Computed values

InSbS3 (Pnma); HSE06+D3; unit-cell volume: 449.6 Å³; number of atoms in the cell: 20